First-principles data

PtRuNi2Si4 (platinum ruthenium nickel silicide) in Pm, No. 6 by PET-OMAD-S (machine-learned potential) -> cell volume V (Z = 1) 104.5 Å³
ZrCu2Zn in Fm-3m by SOGGA -> cell volume V 228.0 Å³, number of atoms in the cell 16
YSeS in Immm, No. 71 by r2SCAN+rVV10 -> cell volume V 283.1 Å³, number of formula units Z 4
Sc-Ni-Pd compound Sc4Ni2Pd in R-3m, No. 166 by r2SCAN -> cell volume V (hexagonal axes) 379.1 Å³, number of atoms in the cell 21
Li2MgIrSi (lithium magnesium iridium silicide) in R3m, No. 160 by PBEsol -> cell volume V (hexagonal axes, Z = 3) 210.3 Å³, volume per atom 14.02 Å³
Co3AlSi3 (cobalt aluminum silicide) in Ia-3d, No. 230 by r2SCAN -> cell volume V 1279 Å³, number of formula units Z 16
Ta-Ru-Co compound TaRuCo2 in P4/mmm, No. 123 by PET-OMAD-S (machine-learned potential) -> cell volume V (Z = 1) 50.11 Å³
Nb6SnSb in Pm-3 by PET-OMAD-S (machine-learned potential) -> cell volume V (8 atoms) 144.6 Å³, volume per atom 18.08 Å³
GaSi2Se in P-3m1, No. 164 by r2SCAN+rVV10 -> cell volume V 179.3 Å³, number of atoms in the cell 8, volume per atom 22.41 Å³
AgGaSTe in I2_12_12_1, No. 24 by MACE-MPA-0 (machine-learned potential) -> cell volume V 427.5 Å³, number of formula units Z 4
Sn4Sb3 (tin antimonide) in R-3m, No. 166 by r2SCAN -> cell volume V (hexagonal axes, 21 atoms) 623.1 Å³
Ge3N4 in I-43d by PBE+rVV10L -> cell volume V (Z = 4) 321.6 Å³, volume per atom 11.49 Å³
Ga5Al2N5AsP in Cm, No. 8 by PET-MAD-S 1.6 (machine-learned potential) -> cell volume V (Z = 2) 377.3 Å³
ErNiSi2 in Cmcm by r2SCAN -> cell volume V 252.2 Å³, number of atoms in the cell 16
Mg2SnGeO6 in C2/m, No. 12 by HSE06 -> cell volume V 199.2 Å³, number of atoms in the cell 20, volume per atom 9.963 Å³
HfZrTiNi3PdAs4 in Pm, No. 6 by r2SCAN -> cell volume V 177.8 Å³, number of atoms in the cell 11, volume per atom 16.16 Å³
BaZnPF in P4/nmm by HSE06+D3 -> cell volume V 156.1 Å³, number of atoms in the cell 8
Sr2YScPt4Zn2 in C222, No. 21 by AM05 -> cell volume V 428.2 Å³, number of atoms in the cell 20
MgZnO2 (magnesium zinc oxide) in P4/mmm, No. 123 by rigid-ion Morse (force field) -> cell volume V 37.16 Å³, number of formula units Z 1, volume per atom 9.290 Å³
CuIn2AsS2 in I-4m2, No. 119 by LDA -> cell volume V (Z = 2) 273.6 Å³
FeRuO4 (iron ruthenium oxide) in Cmmm, No. 65 by r2SCAN+U -> cell volume V (Z = 2) 126.0 Å³
AlH2SICl2 in P2_1, No. 4 by r2SCAN+rVV10 -> cell volume V 330.4 Å³, number of formula units Z 2, volume per atom 23.60 Å³
KYS2 (potassium yttrium sulfide) in R-3m, No. 166 by r2SCAN -> cell volume V (hexagonal axes, Z = 3) 310.7 Å³
Co3B7O13I in R3c, No. 161 by r2SCAN+U -> cell volume V (hexagonal axes, Z = 6) 1352 Å³
Mn2F7 (manganese fluoride) in P-1, No. 2 by r2SCAN+rVV10 -> cell volume V 210.2 Å³, number of atoms in the cell 18, volume per atom 11.68 Å³
RbCd4P2Bi in R-3m by SOGGA -> cell volume V (hexagonal axes, Z = 3) 645.9 Å³
ScBiO4 (scandium bismuth oxide) in C2/c, No. 15 by PBEsol -> cell volume V (Z = 4) 284.0 Å³
InGaS3 (indium gallium sulfide) in P6_1, No. 169 by r2SCAN+rVV10 -> cell volume V (30 atoms) 700.2 Å³, volume per atom 23.34 Å³
CsRbAg6Te3S in Cm by HSE06 -> cell volume V 910.1 Å³, number of formula units Z 2
AgBe3AlO5 in P-3m1 by r2SCAN -> cell volume V 169.2 Å³, number of formula units Z 2, volume per atom 8.460 Å³
CsCuO in Cmcm by PBEsol -> cell volume V 305.4 Å³, number of formula units Z 4, volume per atom 25.45 Å³
Bi2Te2S in P-3c1, No. 165 by rev-vdW-DF2 -> cell volume V (70 atoms) 2321 Å³